Cs2YPaSe4 (P2/m)
functional: r2SCAN+rVV10
N(EF) with SOC: 0.41 per eV per atom

Hf2TaSSe5, neutral antisite S on the Se sublattice (S(Se)) (site 2 of 5) in a sheet, supercell size: 27 atoms
functional: DFT (r2SCAN)
remark: doubtful
average DOS within approximately ±0.4 eV of the Fermi level: 0.367 states/eV per atom

monoclinic MnP4O11 (P21/c, no. 14)
functional: r2SCAN+U
zz component of the Mn electric-field-gradient tensor in its principal axis system: -1.98 ×10²¹ V/m²
(Vxx − Vyy)/Vzz at the Mn site: 0.36
unsigned quadrupole coupling constant (QCC) of Mn: 15.8 MHz
highest zero-field quadrupole resonance frequency of the Mn nuclei: 4.63 MHz

orthorhombic Sr2CaS3 (Immm, no. 71)
functional: hybrid DFT (HSE06)
calculated minimum direct band gap: 3.90 eV
calculated energy gap including spin-orbit interaction: 3.38 eV

Sc6Sn2Si (P-62m)
functional: DFT (r2SCAN)
interband part of Im ε(ω) at a photon energy of 0.5 eV: 32
interband part of Im ε(ω) at a photon energy of 0.75 eV: 22
interband part of Im ε(ω) at a photon energy of 1 eV: 17
interband part of Im ε(ω) at a photon energy of 1.25 eV: 15
interband part of Im ε(ω) at a photon energy of 1.5 eV: 18
interband part of Im ε(ω) at a photon energy of 2 eV: 18

tetragonal Rb2TeO4 (I4/mmm, no. 139)
functional: DFT (r2SCAN)
electron effective mass m*: 0.70 m_e

monoclinic In2ZrF6 (C2/m, no. 12)
functional: DFT (r2SCAN)
calculated band gap: 2.94 eV

orthorhombic Bi2GeO5 (Cmc21, no. 36)
functional: DFT (r2SCAN)
remark: signs depend on the cell's orientation
Pockels tensor component r23: 8.91 pm/V
Pockels tensor component r42: 7.01 pm/V
Pockels tensor component r33: 4.66 pm/V
Pockels tensor component r13: 3.95 pm/V
Pockels tensor component r51: 2.20 pm/V